DFT results

formula & symmetry & functional & enthalpy of mixing ΔH$_{mix}$ from the F-43m end members HgS and HgSe [meV per atom] \\
\hline
ordered HgSe$_{0.25}$S$_{0.75}$ & P-43m & Stillinger-Weber (force field) & 2.908 \\